Simulation summary

crystal; space group; theory; result
cubic zinc disulfide; Pa-3; r2SCAN meta-GGA; high-frequency dielectric constant ε∞ (r2SCAN) 7.54
LiMnBr4; P21/c; r²SCAN+U; "density ρ 4.10 g/cm3; energy relative to competing phases 86 meV atom⁻¹"